1. GaAl4As5 (Cm): PET-OMAD-S (machine-learned potential) volume of the unit cell 457.5 Å³, number of formula units Z 2, volume per atom 22.87 Å³
2. cubic K$_2$SnCl$_6$: DFT (PBE) volume of the unit cell (Z = 4) 1072 Å³, volume per atom 29.79 Å³
3. ZrO$_2$ (Pca2$_1$, orthorhombic): DFT (PBE) volume of the unit cell (12 atoms) 138.1 Å³
4. ZrNCl (R-3m, rhombohedral): r2SCAN+rVV10 volume of the unit cell (hexagonal axes, Z = 6) 311.4 Å³
5. HgMgSe$_2$ (Pmc2$_1$, orthorhombic): vdW-DF3-opt1 volume of the unit cell 221.5 Å³, number of formula units Z 2
6. Ti2CrCN2 (P-3m1): DFT (PBEsol) volume of the unit cell (Z = 1) 55.21 Å³, volume per atom 9.202 Å³
7. Cs$_3$KNp$_2$Te$_6$ (C2/m, monoclinic): r2SCAN+rVV10 volume of the unit cell (24 atoms) 998.6 Å³
8. NaCl-type SmBi: r2SCAN+rVV10 volume of the unit cell 260.6 Å³, number of atoms in the cell 8
9. W$_4$Se$_5$Te$_3$ (Pm, monoclinic): PBE+D3(BJ) volume of the unit cell 259.5 Å³, number of formula units Z 1
10. Na$_2$TaNbO$_6$ (P4/mmm, tetragonal): DFT (PBE) volume of the unit cell 125.8 Å³, number of atoms in the cell 10
11. GeSi$_4$C$_5$ (Cm, monoclinic): GFN1-xTB (tight binding) volume of the unit cell 230.5 Å³, number of formula units Z 2
12. ZnAl$_2$GeO$_6$ (R3, rhombohedral): MACE-MPA-0 (machine-learned potential) volume of the unit cell (hexagonal axes) 283.2 Å³, number of atoms in the cell 30
13. MgV$_4$O$_5$ (I4/mmm, tetragonal): DFT (r2SCAN) volume of the unit cell 196.2 Å³, number of formula units Z 2
14. CeRe$_2$ (Fd-3m, cubic): DFT (PBE) volume of the unit cell 459.6 Å³, number of atoms in the cell 24
15. ScAl5N6 (P31m): DFT-LDA volume of the unit cell 129.1 Å³, number of formula units Z 1
16. Ti$_2$RuZn (P4/mmm, tetragonal): PET-OMat-S (machine-learned potential) volume of the unit cell 60.36 Å³, number of formula units Z 1
17. Ag$_3$Tl$_3$Te$_5$Se (Cm, monoclinic): DFT (PBEsol) volume of the unit cell (24 atoms) 633.4 Å³, volume per atom 26.39 Å³
18. Ga$_5$Al$_2$As$_3$Sb$_4$ (R3m, rhombohedral): SevenNet-0 (machine-learned potential) volume of the unit cell (hexagonal axes) 1145 Å³, number of atoms in the cell 42
19. Y$_2$Cu$_4$Pb$_5$ (I4/mmm, tetragonal): DFT (r2SCAN) volume of the unit cell (22 atoms) 498.5 Å³
20. FeSn4 (I4/mmm): PET-OMat-S (machine-learned potential) volume of the unit cell 236.8 Å³, number of formula units Z 2
21. Cd$_4$HgS$_4$Te (Imm2, orthorhombic): DFT (r2SCAN) volume of the unit cell (20 atoms) 545.9 Å³, volume per atom 27.29 Å³
22. AgHgGaSe$_3$ (C222$_1$, orthorhombic): r2SCAN+rVV10 volume of the unit cell (Z = 4) 607.9 Å³, volume per atom 25.33 Å³
23. TaWRu$_4$Pt$_2$ (I4/mmm, tetragonal): DFT (r2SCAN) volume of the unit cell 232.7 Å³, number of formula units Z 2
24. NbIr3 (P63/mmc): DFT (r2SCAN) volume of the unit cell 118.6 Å³, number of atoms in the cell 8